Computed values

DFT-r2SCAN predicts that ThSi2-type GdSi2 has an energy of formation of -0.58 eV per atom.
r2SCAN+rVV10 gives Th2LaK3Te6 (space group No. 12) an energy of formation of -1.50 eV per atom.
DFT-HSE06 predicts that RuIrCaGe2 (space group No. 119) has an energy of formation of -0.72 eV per atom.
r2SCAN+rVV10 predicts that In2AgTe3At (space group No. 8) has an energy of formation of -0.36 eV per atom.
mBEEF predicts that Ga2Mg4N (space group No. 141) (remark: doubtful: it includes the strain energy of another functional's geometry) has an energy of formation of -0.43 eV per atom.
DFT-r2SCAN gives RuNb3 (space group No. 123) an energy of formation of -0.25 eV per atom.
DFT-r2SCAN gives NiCu2F5 (space group No. 63) an energy of formation of -1.75 eV per atom.
DFT-HSE06 gives GaKP2 (space group No. 19) an energy of formation of -0.52 eV per atom.
rev-vdW-DF2 predicts that P4Se3 (space group No. 160) has an energy of formation of 0.00 eV per atom.
SevenNet-0+D3(BJ) (machine-learned potential) predicts that C5H10F6N2O4S2 (space group No. 14) has an energy of formation of -0.81 eV per atom.
DFT-r2SCAN gives Ba2MgGa2 (space group C2/m) an energy of formation of -0.38 eV per atom.
DFT-r2SCAN predicts that LaY3Co2 (space group C2/m) has an energy of formation of -0.02 eV per atom.
revPBE+D3 predicts that vacancy-ordered layered perovskite Bi2Cs3Br9 has an energy of formation of -1.29 eV per atom.
DFT-r2SCAN predicts that PuHgAgO5 (space group No. 15) has an energy of formation of -1.42 eV per atom.
DFT-HSE06 gives AlScBaO4 (space group No. 74) an energy of formation of -3.04 eV per atom.
DFT-r2SCAN predicts that Zn3LiRbO4 (space group No. 8) has an energy of formation of -1.67 eV per atom.
DFT-r2SCAN predicts that Ag4LiNa3Cl8 (space group No. 166) has an energy of formation of -1.35 eV per atom.
DFT-r2SCAN predicts that Ge7Si (space group No. 8) has an energy of formation of 0.00 eV per atom.
r2SCAN+rVV10 predicts that Y3ScO12H12 (space group No. 6) has an energy of formation of -2.11 eV per atom.
DFT-HSE06 gives Al5Ga2P4Sb3 (space group No. 160) an energy of formation of -0.42 eV per atom.
DFT-HSE06 gives HfAgYS4 (space group No. 74) an energy of formation of -1.66 eV per atom.
PET-OMat-S (machine-learned potential) predicts that ZrNbSTe3 (space group No. 156) (remark: doubtful: it includes the strain energy of another functional's geometry) has an energy of formation of -0.74 eV per atom.
r2SCAN+rVV10 predicts that a random mixed crystal of InxMo1−xP (x = 0.75) (space group No. 216) has an energy of formation of -0.13 eV per atom.
HSEsol predicts that Pt3Ir2P10 (space group No. 14) has an energy of formation of -0.91 eV per atom.
RPA@PBEsol gives NiIrMnTa (space group No. 47) (remark: doubtful: it includes the strain energy of another functional's geometry) an energy of formation of -0.37 eV per atom.
DFT-r2SCAN gives InCuSr2O3S (space group No. 129) an energy of formation of -2.05 eV per atom.
DFT-r2SCAN predicts that HfZnTeO6 (space group No. 163) has an energy of formation of -1.99 eV per atom.
r2SCAN+rVV10 gives C12H7BrN2O2S (space group P-1) an energy of formation of -0.10 eV per atom.
DFT-r2SCAN predicts that Pt8Ge (space group P-31m) has an energy of formation of -0.07 eV per atom.
DFT-HSE06 gives GaCsPH (space group No. 156) an energy of formation of -0.40 eV per atom.
DFT-r2SCAN predicts that Al2RbCsF8 (space group No. 148) has an energy of formation of -3.54 eV per atom.
DFT-r2SCAN predicts that GaIn4Sb5 (space group No. 166) has an energy of formation of -0.03 eV per atom.